Calculated properties

Ca2Zn2CuAl (Cmcm) / r²SCAN / elastic Debye temperature 360.9 K
PdCu2Ga (P4/mmm) / HSE06 / elastic Debye temperature 306.5 K
Zr4TeS3 (Pmm2) / MACE-MPA-0 (machine-learned potential) / elastic Debye temperature 417.7 K
InGaP2 (P3m1), 3 + 3 superlattice / MACE-MPA-0+D3(BJ) (machine-learned potential) / elastic Debye temperature 320.4 K